Simulation summary

Compound  Space group  Case  Functional  Remark  Result
NbRu<sub>2</sub>Al  Fm-3m, #225  at 9 GPa  AM05  -  average DOS within approximately ±0.2 eV of the Fermi level 0.091 states/eV per atom
WTiC<sub>2</sub>  P-6m2, #187  on the lattice of WMoC2  PBE  -  average DOS within approximately ±0.2 eV of the Fermi level 0.703 states/eV per atom; average Fermi velocity 2.659 10⁵ m/s
LaMg  Pm-3m, #221  on the lattice of LaZn  PBEsol  -  average DOS within approximately ±0.2 eV of the Fermi level 0.856 states/eV per atom; average Fermi velocity 4.675 10⁵ m/s; Drude ħω_p (rms average over x, y and z) 4.934 eV; direction-averaged ρλ 11.03 10⁻¹⁶ Ω m²
TiRuAgAl  I-4m2, #119  -  LDA  -  average DOS within approximately ±0.2 eV of the Fermi level 0.672 states/eV per atom; average Fermi velocity 3.417 10⁵ m/s
TiTaMo<sub>2</sub>  Fm-3m, #225  -  WC  -  average DOS within approximately ±0.2 eV of the Fermi level 1.200 states/eV per atom; average Fermi velocity 4.894 10⁵ m/s
hexagonal close-packed Pb  -  -  PW91  -  average DOS within approximately ±0.2 eV of the Fermi level 0.568 states/eV per atom; average Fermi velocity 10.09 10⁵ m/s
L12 LaPd<sub>3</sub>  Pm-3m, #221  -  r2SCAN  -  average DOS within approximately ±0.2 eV of the Fermi level 0.227 states/eV per atom; average Fermi velocity 7.865 10⁵ m/s
ScIrSi3  I4mm  -  PBEsol  -  average DOS within approximately ±0.2 eV of the Fermi level 0.312 states/eV per atom; G<sub>H</sub> 42.07 GPa; Hill-averaged Young's modulus 114.6 GPa; C<sub>11</sub> 177.9 GPa; C<sub>12</sub> 101.7 GPa; C<sub>13</sub> 113.8 GPa
SbAl2P3  P3m1  -  PBE+D3(BJ)  -  average DOS within approximately ±0.2 eV of the Fermi level 0.271 states/eV per atom
NbRh<sub>3</sub>  Pm-3m, #221  -  PW91  -  average DOS within approximately ±0.2 eV of the Fermi level 0.610 states/eV per atom; average Fermi velocity 5.042 10⁵ m/s
NbVC  P3m1  -  AM05  -  average DOS within approximately ±0.2 eV of the Fermi level 0.580 states/eV per atom; average Fermi velocity 2.349 10⁵ m/s
IrRhCu<sub>2</sub>  P3m1, #156  -  WC  -  average DOS within approximately ±0.2 eV of the Fermi level 0.932 states/eV per atom; average Fermi velocity 3.689 10⁵ m/s
WC-type MoP  -  -1.5% uniaxial strain along [11-20], other dimensions held  PBEsol  -  average DOS within approximately ±0.2 eV of the Fermi level 0.369 states/eV per atom; average Fermi velocity 6.508 10⁵ m/s; Drude ħω_p (rms average over x, y and z) 5.654 eV; direction-averaged ρλ 10.94 10⁻¹⁶ Ω m²; strain energy per atom 3.656 meV atom⁻¹; longitudinal stress in uniaxial tension (+) or compression (−) -5.718 GPa
Dy<sub>2</sub>O<sub>2</sub>Te  I4/mmm, #139  -  PBE  -  average DOS within approximately ±0.2 eV of the Fermi level 2.603 states/eV per atom; DOS spin polarization near E<sub>F</sub> -94.57 %; maximum site-projected spin moment 4.737 Bohr magnetons
β1-Ni<sub>3</sub>Si  -  -  LDA+SOC  doubtful: the average over energy may be far from the value at the Fermi level itself, and can even change the other way  average DOS within approximately ±0.2 eV of the Fermi level 0.553 states/eV per atom
hexagonal close-packed Sr  -  (10-10) slab, 10.8 Å film  r²SCAN+D4  doubtful  average DOS within approximately ±0.2 eV of the Fermi level 1.338 states/eV per atom
B11 TiAg  P4/nmm  -  AM05  -  average DOS within approximately ±0.2 eV of the Fermi level 0.597 states/eV per atom; average Fermi velocity 3.784 10⁵ m/s
Pd<sub>5</sub>TlAs  P4/mmm, #123  +2% uniaxial strain along [100], other dimensions held  SCAN  -  average DOS within approximately ±0.2 eV of the Fermi level 0.162 states/eV per atom
TaS<sub>2</sub>  -  2D sheet, two layers, turned 180°, S over S  r²SCAN+rVV10  -  average DOS within approximately ±0.2 eV of the Fermi level 0.511 states/eV per atom
BaCd  Pm-3m, #221  -  WC  -  average DOS within approximately ±0.2 eV of the Fermi level 0.708 states/eV per atom; average Fermi velocity 6.332 10⁵ m/s; Drude ħω_p (rms average over x, y and z) 4.674 eV; direction-averaged ρλ 15.14 10⁻¹⁶ Ω m²
AlB2-type YB<sub>2</sub>  P6/mmm, #191  -  revPBE  -  average DOS within approximately ±0.2 eV of the Fermi level 0.319 states/eV per atom; average Fermi velocity 6.075 10⁵ m/s
TiPt2  Cmmm  on the lattice of TiAl2  PBEsol  -  average DOS within approximately ±0.2 eV of the Fermi level 0.887 states/eV per atom; DOS spin polarization near E<sub>F</sub> 22.51 %; maximum site-projected spin moment 0.319 Bohr magnetons
AlCu  R-3m, #166  -1% biaxial strain in the (0001) plane  PBE  -  average DOS within approximately ±0.2 eV of the Fermi level 0.325 states/eV per atom; average Fermi velocity 9.011 10⁵ m/s
B2 NiAl  -  (110) slab, 10.2 Å film  PBEsol  -  average DOS within approximately ±0.2 eV of the Fermi level 0.505 states/eV per atom
RhAl3  Pm-3m  -  PBEsol  -  average DOS within approximately ±0.2 eV of the Fermi level 0.314 states/eV per atom; G<sub>H</sub> 52.44 GPa; Hill-averaged Young's modulus 140.6 GPa; C<sub>11</sub> 216.6 GPa; C<sub>12</sub> 112.7 GPa; C<sub>44</sub> 52.76 GPa
CaGe<sub>2</sub>  R-3m, #166  on the lattice of CaSi2  PBEsol  -  average DOS within approximately ±0.2 eV of the Fermi level 0.214 states/eV per atom; average Fermi velocity 4.511 10⁵ m/s; Drude ħω_p (rms average over x, y and z) 2.444 eV; intraband plasma energy for polarisation parallel to the c axis 3.048 eV; direction-averaged ρλ 44.75 10⁻¹⁶ Ω m²; (ρλ)_ab 54.44 10⁻¹⁶ Ω m²
LaN<sub>2</sub>  Fm-3m, #225  -  r2SCAN  -  average DOS within approximately ±0.2 eV of the Fermi level 1.395 states/eV per atom; average Fermi velocity 3.100 10⁵ m/s; Drude ħω_p (rms average over x, y and z) 5.333 eV; direction-averaged ρλ 6.622 10⁻¹⁶ Ω m²
fluorite-type PtGa2  Fm-3m  -  LDA  -  average DOS within approximately ±0.2 eV of the Fermi level 0.383 states/eV per atom; average Fermi velocity 10.50 10⁵ m/s
ZrTiSi  R3m, #160  -  PBEsol  -  average DOS within approximately ±0.2 eV of the Fermi level 0.452 states/eV per atom; average Fermi velocity 2.400 10⁵ m/s; G<sub>H</sub> 34.20 GPa; Hill-averaged Young's modulus 92.62 GPa; C<sub>11</sub> 122.4 GPa; C<sub>12</sub> 96.10 GPa
fluorite-type LaH<sub>2</sub>  -  -0.5% biaxial strain in the (001) plane  PBE  -  average DOS within approximately ±0.2 eV of the Fermi level 0.326 states/eV per atom; average Fermi velocity 4.984 10⁵ m/s; strain energy per atom 0.254 meV atom⁻¹; average in-plane stress (tensile positive) -0.445 GPa
Ni4PtGe3  Pm  on the lattice of Ni4SiGe3  LDA  -  average DOS within approximately ±0.2 eV of the Fermi level 0.570 states/eV per atom
TiVSi4  Amm2  -  r2SCAN  -  average DOS within approximately ±0.2 eV of the Fermi level 0.434 states/eV per atom